Calculated properties

| Compound | Theory | Computed band-gap energy [eV] | experiment |
|---|---|---|---|
| calomel (HgCl) | HSE06 | 3.40 | band gap = 3.5 eV |